Computed values

Compound  Symmetry  Theory  Result
rock-salt hafnium nitride  Fm-3m  r2SCAN, harmonic  highest frequency in the r²SCAN phonon dispersion 535 cm^-1; lowest cell-doubling phonon frequency (r2SCAN, negative if imaginary) 118 cm^-1; upper bound of the lowest-frequency phonon gap divided by its lower bound (r²SCAN calculation, 1 without a gap) 2.706
tetragonal PtGaO4  I41md  r2SCAN, harmonic  highest frequency in the r²SCAN phonon dispersion 754 cm^-1; lowest cell-doubling phonon frequency (r2SCAN, negative if imaginary) 94 cm^-1; ratio of upper to lower edge energy of the lowest-energy phonon gap with the r2SCAN meta-GGA (taken as 1 if gapless) 1.3; harmonic ρc_v(298 K) from r2SCAN 2.855 MJ/(m³·K)